compound  space group  functional  result
AgCaLuTe3  P2_1/m, monoclinic  r2SCAN+rVV10  unit-cell volume (Z = 2) 346.7 Å³
Ag3AuAl4O8  Imm2  SevenNet-l3i5 (machine-learned potential)  unit-cell volume 366.8 Å³; number of atoms in the cell 32
B1 LaTe  -  BEEF-vdW  unit-cell volume (Z = 4) 277.4 Å³
BIn3NSb3  R3m, rhombohedral  DFT-HSE06  unit-cell volume (hexagonal axes) 598.2 Å³; number of atoms in the cell 24
AlBi3In2  Cm, monoclinic  PET-OMAD-S (machine-learned potential)  unit-cell volume 334.2 Å³; number of atoms in the cell 12
C7GeSi6Ta2  R3m, rhombohedral  DFT-r2SCAN  unit-cell volume (hexagonal axes, 48 atoms) 590.0 Å³
Li5ScO4  P2/m  DFT-r2SCAN  unit-cell volume (10 atoms) 87.40 Å³
Mn3Sb2Ta3  Pmm2, orthorhombic  DFT-PBE  unit-cell volume (Z = 1) 133.3 Å³; volume per atom 16.67 Å³